| crystal | space group | method | result |
|---|---|---|---|
| VFeBeAl | F-43m | r2SCAN | Bader partial charge averaged over V sites 0.73 e; Bader partial charge averaged over Fe sites -2.94 e; Bader partial charge averaged over Be sites 0.62 e; Bader partial charge averaged over Al sites 1.59 e |
| C4H10Cl2N10Zn | C2/c | r²SCAN+rVV10 | Bader partial charge averaged over Zn sites 1.23 e; Bader partial charge averaged over C sites 1.38 e; Bader partial charge averaged over N sites -0.94 e; Bader partial charge averaged over H sites 0.40 e; Bader partial charge averaged over Cl sites -0.70 e |